Calculated properties

HSE06 predicts that RbY2CuS4 [Cmcm] has a unit cell volume of 752.3 Å³ and a number of atoms in the cell of 32.
HSE06 predicts that V6Cr2Mo3In [Immm] has a unit cell volume (24 atoms) of 331.6 Å³.